Q: What does r2SCAN give for La3Y2NbN6 (space group C2/m)?
A: The mean La Bader volume is 19.3 Å3, the mean Y Bader volume is 13.2 Å3, the mean Nb Bader volume is 11.3 Å3 and the mean N Bader volume is 14.7 Å3.

Q: What does r2SCAN give for Y4NiGa3 (space group Pmm2)?
A: The worst-axis ρ_0λ is 65.3 ×10⁻¹⁶ Ω m² and the spin polarization of the current is -6 %.

Q: What does r2SCAN give for Ca2PdO3 (space group Immm)?
A: The Pugh's ductility index (B/G) is 1.88, the longitudinal wave speed c_L is 6.56 km/s, the S-wave velocity V_S is 3.66 km/s, the mean acoustic wave velocity is 4.08 km/s, the Debye temperature θ_D is 515 K and the κ_ph,min is 1.4 W m-1 K-1.

Task: estimate the r2SCAN result for Ti5GaSb2 (space group I4/mcm).
Answer: ε″ (interband, 0.5 eV) 68, ε″ (interband, 0.75 eV) 45, ε″ (interband, 1 eV) 34, ε″ (interband, 1.25 eV) 23, ε″ (interband, 1.5 eV) 22 and ε″ (interband, 2 eV) 14

Task: estimate the r2SCAN with HSE06 band edges result for O_i in BaZnO2 (space group P3121).
Answer: ZPL position for electron capture by a center of charge -1 2.11 eV, relaxation energy E_rel (electron capture, initial charge -1) 0.67 eV, average vibrational quantum for electron capture by a centre of charge -1 49 meV, Huang–Rhys factor (lower bound) for electron capture in the -1 charge state 13.8, classical barrier for electron capture by multiphonon emission at a center of charge -1 0.78 eV and peak emission energy E_em for electron capture at charge -1 (if radiative) 1.44 eV

Task: estimate the r2SCAN+rVV10 result for CuCrTe4 (space group C2/m).
Answer: E_form -0.2 eV/atom

Task: estimate the r2SCAN + SOC result for stephanite (Ag5SbS4) (remark: The undoped crystal's own electrons and holes change the coefficient by 10 μV/K or more up to 10¹⁸ per cm³ at 900 K, and the second set's often at heavier doping and lower temperature too. Those values hang on the gap, and on giving electrons and holes the same relaxation time. r2SCAN usually makes a gap too narrow. HSE06 gives these bands a gap of 1.54 eV).
Answer: intrinsic Seebeck coefficient at 600 K with DOS scattering -809 μV K⁻¹ and intrinsic Seebeck coefficient at 900 K with DOS scattering -535 μV K⁻¹

Task: estimate the r2SCAN result for La3Pt2Ge4 (space group C2/m).
Answer: shear modulus 45.2 GPa, Young's modulus E 116 GPa, Poisson's ratio (μ) 0.29, D_calc 8.69 g/cm3, modulus of hydrostatic compression 88.2 GPa and A_U 0.21

Task: estimate the PET-OMAD-S (machine-learned potential) result for Mo2Ru2CoIrSi6 (space group Fmm2) (+1.2% shear strain between [010] and [001]).
Answer: lowest optical-branch frequency at the BZ center (negative for an imaginary mode) 123.9 cm⁻¹

Task: estimate the r2SCAN result for YRhO3 (space group Pnma).
Answer: vibrational free energy F_vib at T = 50 K 65 meV/atom, vibrational free energy F_vib at T = 100 K 64 meV/atom, vibrational free energy F_vib at T = 200 K 55 meV/atom, vibrational free energy F_vib at T = 298 K 39 meV/atom, vibrational free energy F_vib at T = 600 K -46 meV/atom and vibrational free energy F_vib at T = 1000 K -215 meV/atom

Task: estimate the r2SCAN result for La2Ta3O8S2 (space group Pnnm).
Answer: ω_max 932 cm⁻¹, centroid of the phonon DOS 319 cm⁻¹, Θ_D from the first moment of the phonon DOS 612 K, largest phonon band gap 38 cm⁻¹, E_ZPE 59.3 meV/atom and c_v at 298 K 0.296 J/(g K)

Task: estimate the r2SCAN result for Na3Ca3GaP4 (space group P63mc) (at 300 K).
Answer: lattice thermal conductivity 1.8 W m-1 K-1, k_L (no isotope scattering) 1.8 W m-1 K-1, lattice thermal conductivity at a grain size of 100 nm 1.4 W m-1 K-1, lattice thermal diffusivity α_L 1.1 mm²/s, C_V per unit volume 1.66 MJ/(m³ K) and heat-capacity-weighted anharmonic linewidth (% of frequency) 3.0